First-principles data

## Na6MnO4 (space group No. 186)
r2SCAN+U shifted to the HSE06 gap results
calculated E_onset − Eg: 0.03 eV
direct absorption onset at α = 10 μm⁻¹: 4.19 eV
α_dir(589 nm): 3.0 per μm
theoretical maximum power conversion efficiency of a 0.5 μm thick solar cell from direct absorption: 23.0 %

## Na5SrNbP4 (space group No. 9)
r2SCAN shifted to the HSE06 gap results
calculated E_onset − Eg: 0.21 eV
direct absorption onset at α = 10 μm⁻¹: 2.31 eV
α_dir(589 nm): 0.60 per μm
theoretical maximum power conversion efficiency of a 0.5 μm thick solar cell from direct absorption: 17.8 %

## PaSbH2 (space group No. 166)
r2SCAN shifted to the HSE06 gap results
calculated E_onset − Eg: 0.02 eV
direct absorption onset at α = 10 μm⁻¹: 0.85 eV
α_dir(589 nm): 60 per μm
theoretical maximum power conversion efficiency of a 0.5 μm thick solar cell from direct absorption: 16.7 %

## PbLu2Se4 (space group No. 62)
r2SCAN shifted to the HSE06 gap + spin-orbit coupling results
calculated E_onset − Eg: 0.44 eV
direct absorption onset at α = 10 μm⁻¹: 2.78 eV
α_dir(589 nm): 0.00 per μm
theoretical maximum power conversion efficiency of a 0.5 μm thick solar cell from direct absorption: 11.6 %

## AgAlSe2 (space group No. 115)
r2SCAN+rVV10 shifted to the HSE06 gap results
calculated E_onset − Eg: 0.05 eV
direct absorption onset at α = 10 μm⁻¹: 3.74 eV
α_dir(589 nm): 2.2 per μm
theoretical maximum power conversion efficiency of a 0.5 μm thick solar cell from direct absorption: 23.0 %

## Na3NbBr7 (space group No. 8)
r2SCAN+rVV10 shifted to the HSE06 gap results
calculated E_onset − Eg: 0.12 eV
direct absorption onset at α = 10 μm⁻¹: 3.14 eV
α_dir(589 nm): 0.049 per μm
theoretical maximum power conversion efficiency of a 0.5 μm thick solar cell from direct absorption: 7.6 %

## C7H10N6O8S (space group No. 2)
r2SCAN+rVV10 shifted to the HSE06 gap results
calculated E_onset − Eg: 0.06 eV
direct absorption onset at α = 10 μm⁻¹: 2.95 eV
α_dir(589 nm): 0.00 per μm
theoretical maximum power conversion efficiency of a 0.5 μm thick solar cell from direct absorption: 8.7 %

## Y2CuInTe4 (space group No. 63)
r2SCAN+rVV10 shifted to the HSE06 gap results
calculated E_onset − Eg: 0.45 eV
direct absorption onset at α = 10 μm⁻¹: 2.33 eV
α_dir(589 nm): 3.9 per μm
theoretical maximum power conversion efficiency of a 0.5 μm thick solar cell from direct absorption: 16.6 %